PdAgCuS4 (space group #74); r2SCAN meta-GGA; unit-cell volume (28 atoms) 522.9 Å³; volume per atom 18.68 Å³